PBE gives YPd2P2 (space group I4/mmm, no. 139) a unit-cell volume of 166.9 Å³ and a number of atoms in the cell of 10. MACE-MPA-0 (machine-learned potential) predicts that FeIr2Cd3 (space group P4/mmm, no. 123) (remark: not the ground state) has a unit-cell volume (6 atoms) of 100.8 Å³. r2SCAN predicts that Mo8Ru (space group I4/mmm, no. 139) has a unit-cell volume (18 atoms) of 278.2 Å³. r2SCAN+D4 gives (SOF2)(CSF4) (space group P1, no. 1) a unit-cell volume of 159.4 Å³ and a number of formula units Z of 1. r2SCAN predicts that SbB3O6 (space group C2) has a unit-cell volume of 221.2 Å³ and a number of formula units Z of 2. r2SCAN gives TaW2Mo2C5 (space group P3m1, no. 156) a unit-cell volume (20 atoms) of 211.6 Å³. r2SCAN+U predicts that FeTi2O2(PO4)2 (space group P21/c, no. 14) has a unit-cell volume (Z = 2) of 350.1 Å³ and a volume per atom of 11.67 Å³. PBE gives anatase HfO2 a unit-cell volume of 170.2 Å³ and a number of atoms in the cell of 12. PBEsol gives Pb2CdSnTe4 (space group F222) (remark: doubtful: it relaxed to a cell whose proportions differ from the given one's by over 8%) a unit-cell volume of 998.6 Å³, a number of atoms in the cell of 32 and a volume per atom of 31.21 Å³. r2SCAN+rVV10 gives beta-ZnCl2 (space group P21/c, no. 14) a unit-cell volume of 860.4 Å³ and a number of formula units Z of 12. HSE06 predicts that K2CdGeSeS3 (space group Cm, no. 8) has a unit-cell volume (Z = 2) of 416.8 Å³. r2SCAN+U predicts that Ni2Sc2O5 (space group P21/c, no. 14) has a unit-cell volume of 367.2 Å³, a number of formula units Z of 4 and a volume per atom of 10.20 Å³. r2SCAN+rVV10 gives LaYTe3 (space group Cmcm, no. 63) a unit-cell volume (Z = 4) of 672.8 Å³. rev-vdW-DF2 predicts that anatase TiO2 has a unit-cell volume of 137.8 Å³ and a number of atoms in the cell of 12. r2SCAN+U+rVV10 gives Fr2NiO2 (space group I4/mmm, no. 139) a unit-cell volume (10 atoms) of 270.4 Å³ and a volume per atom of 27.04 Å³. PBEsol predicts that Ge2SiN4 (space group R3m, no. 160) has a unit-cell volume (hexagonal axes, 42 atoms) of 394.3 Å³.